{"formula": "Ir1 Li1 O6 Pr2", "sg": "P2_1/c", "xc": "DFT (r2SCAN)", "E_f [eV/atom]": -2.51}
{"formula": "scheelite-type YAsO4", "sg": "I41/a", "case": "at 600 K", "xc": "DFT (r2SCAN)", "size of cubic forces relative to harmonic forces in per cent for classical thermal motion": 19, "percentage contribution of four-phonon processes to the scattering of heat-carrying phonons": 6, "tunnelling contribution as a percentage of thermal conductivity": 9}